DFT results

With r2SCAN+rVV10, we obtain for C₁₄H₁₄O₂ in #2 a ΔEf of -0.16 eV atom⁻¹.